Calculated properties

Within hybrid DFT (HSE06), Al2PSb (Pmc21) is found to have a unit-cell volume (8 atoms) of 196.4 Å³.
NbS2Se2Sn (P3m1) was studied in rev-vdW-DF2, where its unit-cell volume (6 atoms) equals 136.6 Å³ and its volume per atom equals 22.76 Å³.
Sc4Al3Ru (Im-3m) was studied in DFT (PBE), where its unit-cell volume (16 atoms) equals 296.8 Å³.
Al3GaO6 (Cm) was studied in MACE-MPA-0 (machine-learned potential), where its unit-cell volume equals 198.2 Å³ and its number of formula units Z equals 2.
Within PET-MAD-S 1.6 (machine-learned potential), BiIn4P3 (I4mm) is found to have a unit-cell volume (Z = 2) of 408.4 Å³.
ordered In0.5Al0.25Ga0.25As0.75Sb0.25 (Pm) was studied in DFT (r2SCAN), where its unit-cell volume equals 216.4 Å³ and its number of atoms in the cell equals 8.
NaCu2P2 (I4/mmm) was studied in r2SCAN+rVV10, where its unit-cell volume equals 147.4 Å³ and its number of formula units Z equals 2.
Within DFT-LDA, cubic perovskite BRh3Sc is found to have a unit-cell volume (5 atoms) of 66.11 Å³.
Within DFT (r2SCAN), Ge3Hf (Cmcm) is found to have a unit-cell volume (16 atoms) of 288.4 Å³ and a volume per atom of 18.02 Å³.
Ca4Pt4AlCd (Pmmm) was studied in PET-OMat-S (machine-learned potential), where its unit-cell volume equals 223.1 Å³, its number of atoms in the cell equals 10 and its volume per atom equals 22.31 Å³.
Within r2SCAN+rVV10, CdF2I2K2 (I4/mmm) is found to have a unit-cell volume of 365.3 Å³ and a number of atoms in the cell of 14.
Co2AlB2 (Cmmm) was studied in DFT (r2SCAN), where its unit-cell volume (Z = 2) equals 88.40 Å³.
B6H6K2 (Fm-3m) was studied in DFT (r2SCAN), where its unit-cell volume equals 677.6 Å³, its number of atoms in the cell equals 56 and its volume per atom equals 12.10 Å³.
CsN44Si22Ti2W9 (Pm) was studied in DFT (r2SCAN), where its unit-cell volume equals 1043 Å³ and its number of formula units Z equals 1.
Within vdW-DF3-opt2, AlC3Mg2Nb6 (Cm) is found to have a unit-cell volume of 367.5 Å³ and a number of atoms in the cell of 24.
C10H10F6BrN2P (C2/m) was studied in PET-MAD-S 1.6+D3(BJ) (machine-learned potential), where its unit-cell volume (Z = 2) equals 699.5 Å³.
Within HSE06+D3, LiO8W2Yb (P2/c) is found to have a unit-cell volume of 279.6 Å³ and a number of atoms in the cell of 24.
Within DFT (r2SCAN), AlInSe2 (I4/mcm) is found to have a unit-cell volume of 411.4 Å³ and a number of formula units Z of 4.
Br3INa4 (Pm-3m) was studied in DFT (r2SCAN), where its unit-cell volume equals 226.8 Å³ and its number of formula units Z equals 1.
Within PET-OMAD-S (machine-learned potential), L12 AlTi3 (Pm-3m) is found to have a unit-cell volume of 64.41 Å³ and a number of atoms in the cell of 4.
Within r2SCAN+D4, AsPt6SbTe2 (P2_1/m) is found to have a unit-cell volume of 402.8 Å³ and a number of atoms in the cell of 20.
IrPTa (Pnma) was studied in DFT (PBEsol), where its unit-cell volume equals 169.9 Å³ and its number of atoms in the cell equals 12.
BrCaH (P6_3/mmc) was studied in PET-OMAD-S (machine-learned potential), where its unit-cell volume (6 atoms) equals 109.8 Å³ and its volume per atom equals 18.30 Å³.
Within DFT (r2SCAN), CaP3Pd10 (Fm-3m) is found to have a unit-cell volume of 1768 Å³, a number of atoms in the cell of 112 and a volume per atom of 15.79 Å³.